DFT results

We ran r2SCAN on Cu₃V₂Sb₄ [P6₃/mmc, hexagonal] and found that its 5p-projected electron count per Sb site in the occupied bands is 3.6 and its occupied Sb 5p band center relative to the Fermi level is -3.70 eV.
We ran r²SCAN+U on Np₂BaCs₂O₇ [I4/mmm, tetragonal] and found that its distance between the nearest neptunium and oxygen atoms is 1.96 Å, its distance between the nearest barium and oxygen atoms is 2.94 Å and its distance between the nearest cesium and oxygen atoms is 3.14 Å.